First-principles data

| formula | symmetry | method | result |
|---|---|---|---|
| MnCo₄Pd₄ | I4/mmm, no. 139 | r2SCAN meta-GGA | density of states within about 0.2 eV of the Fermi level 0.670 states/eV per atom; spin polarisation near the Fermi level -55.88 %; shear modulus (Hill average) 61.46 GPa; Young's modulus (Hill average) 164.8 GPa; elastic constant C11 279.4 GPa; elastic constant C12 85.61 GPa |
| Cs2MgBr3Cl | Immm | r2SCAN+rVV10 | mean Bader basin volume (Cs) 37.9 Å³; mean Bader basin volume (Mg) 5.9 Å³; mean Bader basin volume (Br) 40.3 Å³; mean Bader basin volume (Cl) 30.8 Å³ |